When Ca5Al5Bi intermetallic (space group P-6m2) is calculated with r2SCAN, the Bi-site Vzz is 1.02 ×10²¹ V/m², the electric field gradient asymmetry η at the bismuth nucleus is 0.00, the Bi quadrupolar coupling constant CQ (absolute value) is 10.4 MHz and the highest ν_NQR(Bi) is 1.74 MHz.
We ran r2SCAN on K2MgV2O7 (space group P42/mnm) and found that its Mg-site Vzz is 0.82 ×10²¹ V/m², its electric field gradient asymmetry η at the magnesium nucleus is 0.00, its Mg quadrupolar coupling constant CQ (absolute value) is 3.93 MHz, its highest ν_NQR(Mg) is 1.18 MHz, its V-site Vzz is 3.50 ×10²¹ V/m² and its electric field gradient asymmetry η at the vanadium nucleus is 0.41.
When CrGeTe6 (space group C2/m) is calculated with r²SCAN+rVV10, the Cr-site Vzz is 2.24 ×10²¹ V/m², the electric field gradient asymmetry η at the chromium nucleus is 0.21, the Cr quadrupolar coupling constant CQ (absolute value) is 8.13 MHz, the highest ν_NQR(Cr) is 4.10 MHz, the Ge-site Vzz is -11.1 ×10²¹ V/m² and the electric field gradient asymmetry η at the germanium nucleus is 0.09.
When BaCu2Sn intermetallic (space group R-3m) is calculated with r2SCAN, the Ba-site Vzz is -10.0 ×10²¹ V/m², the electric field gradient asymmetry η at the barium nucleus is 0.00, the Ba quadrupolar coupling constant CQ (absolute value) is 57.2 MHz, the highest ν_NQR(Ba) is 28.6 MHz, the Cu-site Vzz is 6.23 ×10²¹ V/m² and the electric field gradient asymmetry η at the copper nucleus is 0.00.
We ran r2SCAN on Li4MnU3Se8 (lithium manganese uranium selenide) (space group R-3m) and found that its Mn-site Vzz is 0.21 ×10²¹ V/m², its electric field gradient asymmetry η at the manganese nucleus is 0.00, its Mn quadrupolar coupling constant CQ (absolute value) is 1.64 MHz and its highest ν_NQR(Mn) is 0.491 MHz.
When sodium bromate (space group P2_13) is calculated with r2SCAN, the Na-site Vzz is -0.36 ×10²¹ V/m², the electric field gradient asymmetry η at the sodium nucleus is 0.00, the Na quadrupolar coupling constant CQ (absolute value) is 0.907 MHz, the highest ν_NQR(Na) is 0.453 MHz, the Br-site Vzz is -47.2 ×10²¹ V/m² and the electric field gradient asymmetry η at the bromine nucleus is 0.00.
When YRuB (yttrium ruthenium boride) (space group P-6m2) is calculated with r2SCAN, the B-site Vzz is 1.28 ×10²¹ V/m², the electric field gradient asymmetry η at the boron nucleus is 0.00, the B quadrupolar coupling constant CQ (absolute value) is 1.25 MHz and the highest ν_NQR(B) is 0.626 MHz.
When MnFeAl intermetallic (space group Pnma) is calculated with r2SCAN, the Al-site Vzz is 1.21 ×10²¹ V/m², the electric field gradient asymmetry η at the aluminum nucleus is 0.75, the Al quadrupolar coupling constant CQ (absolute value) is 4.29 MHz and the highest ν_NQR(Al) is 1.18 MHz.
We ran r²SCAN+U on Na2CaCoF6 (sodium calcium cobalt fluoride) (space group P2_1/c) and found that its Na-site Vzz is -0.90 ×10²¹ V/m², its electric field gradient asymmetry η at the sodium nucleus is 0.65, its Na quadrupolar coupling constant CQ (absolute value) is 2.26 MHz, its highest ν_NQR(Na) is 1.21 MHz, its Ca-site Vzz is 1.25 ×10²¹ V/m² and its electric field gradient asymmetry η at the calcium nucleus is 0.21.
When RhIr intermetallic (space group C2/m) is calculated with r2SCAN, the Rh-site Vzz is -0.90 ×10²¹ V/m².
When Sr2GeAsP (space group P2_1/m) is calculated with r²SCAN+rVV10, the Ge-site Vzz is -8.11 ×10²¹ V/m², the electric field gradient asymmetry η at the germanium nucleus is 0.98, the Ge quadrupolar coupling constant CQ (absolute value) is 38.5 MHz, the highest ν_NQR(Ge) is 5.88 MHz, the As-site Vzz is 21.4 ×10²¹ V/m² and the electric field gradient asymmetry η at the arsenic nucleus is 0.45.
When Zr3Ni2Zn9 intermetallic (space group Immm) is calculated with r2SCAN, the Ni-site Vzz is -1.06 ×10²¹ V/m², the electric field gradient asymmetry η at the nickel nucleus is 0.41, the Ni quadrupolar coupling constant CQ (absolute value) is 4.15 MHz and the highest ν_NQR(Ni) is 2.13 MHz.
When C19H12N2O2 (space group C222_1) is calculated with r²SCAN+rVV10, the O-site Vzz is -16.5 ×10²¹ V/m², the electric field gradient asymmetry η at the oxygen nucleus is 0.11, the O quadrupolar coupling constant CQ (absolute value) is 10.2 MHz and the highest ν_NQR(O) is 3.05 MHz.
When HoB6 (space group Pm-3m) is calculated with r2SCAN, the Ho-site Vzz is 0.00 ×10²¹ V/m², the B-site Vzz is -1.21 ×10²¹ V/m², the electric field gradient asymmetry η at the boron nucleus is 0.00, the B quadrupolar coupling constant CQ (absolute value) is 1.19 MHz and the highest ν_NQR(B) is 0.593 MHz.
We ran r2SCAN on RhAuAl2 intermetallic (space group Cm) and found that its Rh-site Vzz is 2.09 ×10²¹ V/m² and its electric field gradient asymmetry η at the rhodium nucleus is 0.26.
When Ca2In3Ga intermetallic (space group Pmm2) is calculated with r2SCAN, the Ga-site Vzz is 5.12 ×10²¹ V/m², the electric field gradient asymmetry η at the gallium nucleus is 0.23, the Ga quadrupolar coupling constant CQ (absolute value) is 21.2 MHz and the highest ν_NQR(Ga) is 10.7 MHz.
We ran r2SCAN on La3Ag2Sn4 intermetallic (space group C2/m) and found that its Ag-site Vzz is 10.3 ×10²¹ V/m² and its electric field gradient asymmetry η at the silver nucleus is 0.20.
When BaCo2Al9 intermetallic (space group P6/mmm) is calculated with r2SCAN, the Ba-site Vzz is -0.56 ×10²¹ V/m², the electric field gradient asymmetry η at the barium nucleus is 0.00, the Ba quadrupolar coupling constant CQ (absolute value) is 3.18 MHz, the highest ν_NQR(Ba) is 1.59 MHz, the Co-site Vzz is -2.77 ×10²¹ V/m² and the electric field gradient asymmetry η at the cobalt nucleus is 0.00.
When GdLuCu2O2Te2 (space group P4mm) is calculated with r2SCAN, the Gd-site Vzz is 13.7 ×10²¹ V/m², the electric field gradient asymmetry η at the gadolinium nucleus is 0.00, the Gd quadrupolar coupling constant CQ (absolute value) is 422 MHz, the highest ν_NQR(Gd) is 211 MHz, the Lu-site Vzz is 25.4 ×10²¹ V/m² and the electric field gradient asymmetry η at the lutetium nucleus is 0.00.
When V5Al2H2 (vanadium aluminum hydride) (space group C2/m) is calculated with r2SCAN, the Al-site Vzz is -2.00 ×10²¹ V/m², the electric field gradient asymmetry η at the aluminum nucleus is 0.05, the Al quadrupolar coupling constant CQ (absolute value) is 7.11 MHz, the highest ν_NQR(Al) is 2.13 MHz, the H-site Vzz is -0.48 ×10²¹ V/m² and the electric field gradient asymmetry η at the hydrogen nucleus is 0.48.
When Mn2Fe5AlB2 (manganese iron aluminum boride) (space group P4/mbm) is calculated with r2SCAN, the Mn-site Vzz is 1.44 ×10²¹ V/m², the electric field gradient asymmetry η at the manganese nucleus is 0.50, the Mn quadrupolar coupling constant CQ (absolute value) is 11.5 MHz, the highest ν_NQR(Mn) is 3.31 MHz, the Al-site Vzz is -0.25 ×10²¹ V/m² and the electric field gradient asymmetry η at the aluminum nucleus is 0.00.
When CaCu5In7 (space group Imm2) is calculated with r2SCAN, the Ca-site Vzz is 0.33 ×10²¹ V/m², the electric field gradient asymmetry η at the calcium nucleus is 0.59, the Ca quadrupolar coupling constant CQ (absolute value) is 0.328 MHz and the highest ν_NQR(Ca) is 0.068 MHz.
When RbMoO5PCl (space group P4/nmm) is calculated with r²SCAN+U, the Rb-site Vzz is -0.40 ×10²¹ V/m², the electric field gradient asymmetry η at the rubidium nucleus is 0.00, the Rb quadrupolar coupling constant CQ (absolute value) is 1.28 MHz, the highest ν_NQR(Rb) is 0.641 MHz, the Mo-site Vzz is 9.02 ×10²¹ V/m² and the electric field gradient asymmetry η at the molybdenum nucleus is 0.00.
When KBiMn2Cl8 (potassium bismuth manganese chloride) (space group P-1) is calculated with r²SCAN+U+rVV10, the K-site Vzz is -1.55 ×10²¹ V/m², the electric field gradient asymmetry η at the potassium nucleus is 0.67, the K quadrupolar coupling constant CQ (absolute value) is 2.26 MHz, the highest ν_NQR(K) is 1.21 MHz, the Bi-site Vzz is -4.23 ×10²¹ V/m² and the electric field gradient asymmetry η at the bismuth nucleus is 0.57.